DFT results

Formula & Symmetry & Functional & Result \\
\hline
Cs2AgInCl6 double perovskite & Fm-3m & GGA-PBEsol & unit-cell volume (Z = 4) 1120 Å³ \\
Ge$_2$NPO & Cc & MACE-MPA-0 (machine-learned potential) & unit-cell volume 341.2 Å³; number of formula units Z 4; volume per atom 17.06 Å³ \\
CsLuTe$_2$ & R$\bar{3}$m & DFT-LDA & unit-cell volume (hexagonal axes) 420.6 Å³; number of formula units Z 3 \\
SrThF$_6$ & Fm$\bar{3}$m & GGA-PBEsol & unit-cell volume (Z = 4) 794.1 Å³ \\
TaMoCN & P-3m1 & DFT-LDA & unit-cell volume (Z = 2) 82.95 Å³ \\
W5Mo3 & R32 & PET-OMat-S (machine-learned potential) & unit-cell volume (hexagonal axes) 390.6 Å³; number of formula units Z 3 \\
Hg2SnGeP4 & I-4 & GGA-PBEsol & unit-cell volume 377.5 Å³; number of formula units Z 2; volume per atom 23.59 Å³ \\
CsCl-type AlRh & - & PET-OMat-S (machine-learned potential) & unit-cell volume (2 atoms) 27.02 Å³ \\
Gd2B & R-3m & SevenNet-l3i5 (machine-learned potential) & unit-cell volume (hexagonal axes, 9 atoms) 226.7 Å³; volume per atom 25.18 Å³ \\
Cd$_{2}$ZnTi & P4/mmm & WC & unit-cell volume (4 atoms) 69.96 Å³ \\
CdSn$_3$S$_3$Te & R3m & N12 & unit-cell volume (hexagonal axes) 755.2 Å³; number of formula units Z 3; volume per atom 31.47 Å³ \\
C12H15ClO3 & P21 & r2SCAN+rVV10 & unit-cell volume (62 atoms) 519.6 Å³ \\
In$_2$AlAs$_2$Sb & Imm2 & PET-OMAD-S (machine-learned potential) & unit-cell volume (12 atoms) 340.7 Å³; volume per atom 28.39 Å³ \\
CuIr & P4/mmm & PW91 & unit-cell volume (Z = 1) 26.84 Å³ \\
Sc$_5$Se$_6$ & C2/m & r²SCAN & unit-cell volume (Z = 2) 481.4 Å³ \\
LiMgHfPd & F$\bar{4}$3m & r²SCAN & unit-cell volume 270.6 Å³; number of atoms in the cell 16 \\
Si$_2$O(BO$_3$)$_2$ & P321 & r²SCAN & unit-cell volume 507.9 Å³; number of atoms in the cell 33 \\
LuHOSe & P2$_1$/m & GGA-PBEsol & unit-cell volume 123.5 Å³; number of formula units Z 2 \\
GeSi$_3$O$_8$ & Immm & r²SCAN & unit-cell volume 196.3 Å³; number of atoms in the cell 24 \\
Mg$_3$In$_2$Te$_4$ & P$\bar{3}$m1 & r2SCAN+rVV10 & unit-cell volume (Z = 2) 596.5 Å³; volume per atom 33.14 Å³ \\
MoAuSe$_4$ & P2/m & r2SCAN+rVV10 & unit-cell volume 135.3 Å³; number of atoms in the cell 6 \\
Zr$_4$RuRh & P4/mmm & r2SCAN+SOC & unit-cell volume (Z = 1) 114.9 Å³; volume per atom 19.15 Å³ \\
Mn6(PO4)4·H2O & Cc & r2SCAN+U & unit-cell volume (Z = 4) 1331 Å³; volume per atom 11.47 Å³ \\
HfZr$_4$O$_{10}$ & I4/m & GGA-PBE & unit-cell volume 334.0 Å³; number of atoms in the cell 30 \\
tetragonal ZrOS & - & MACE-MPA-0 (machine-learned potential) & unit-cell volume (Z = 2) 83.56 Å³ \\
ScIn$_2$Ga$_2$N$_5$ & R3m & MACE-MPA-0 (machine-learned potential) & unit-cell volume (hexagonal axes) 422.6 Å³; number of formula units Z 3; volume per atom 14.09 Å³ \\
HgCN2 & I-42d & GGA-PBEsol & unit-cell volume 513.1 Å³; number of atoms in the cell 32 \\
CaSnO$_2$(C$_2$O$_4$) & Cmmm & r²SCAN & unit-cell volume 1013 Å³; number of atoms in the cell 80 \\
Be$_2$CdZnTe$_3$Se & Cm & GGA-PBEsol & unit-cell volume 394.8 Å³; number of atoms in the cell 16; volume per atom 24.68 Å³ \\
Cs$_2$OsO$_2$F$_4$ & C2/m & r²SCAN & unit-cell volume 338.8 Å³; number of atoms in the cell 18; volume per atom 18.82 Å³ \\
BaB$_2$C$_5$ & Amm2 & r2SCAN+rVV10 & unit-cell volume 425.9 Å³; number of formula units Z 4 \\
Co$_2$NBr & P3m1 & PET-OMat-S (machine-learned potential) & unit-cell volume 56.84 Å³; number of atoms in the cell 4; volume per atom 14.21 Å³ \\